{"formula": "HfS6Sn3Te2", "sg": "P3m1", "xc": "r2SCAN+D3(BJ)", "lowest optical phonon frequency at Γ (imaginary shown as negative) [1/cm]": 15.00}